Computed values

Compound, Space group, Method, AFQMC correction to the cohesive energy [eV atom⁻¹]
tetragonal Mg5SeS4, I4/mmm, AFQMC on cohesion (against r²SCAN), 0.02